DFT results

ZnIn2SnP4 in I-42m, No. 121 | the study of doping limits (r²SCAN, against HSE06's band edges) | n-type pinning energy below the CBM 0.193 eV | Fermi-level limit for hole doping, measured upward from the top of the valence band 0.38 eV
ScNi4Ag in F-43m, No. 216 | r²SCAN (remark: metallic, and in good metals electrons carry most of the heat) | K/μ 2.03 | speed of longitudinal sound waves 5.76 km s⁻¹ | vt 3.14 km s⁻¹ | mean sound velocity vm 3.51 km s⁻¹ | Debye temperature θD 445 K | lower limit of lattice thermal conductivity 1.2 W/m-K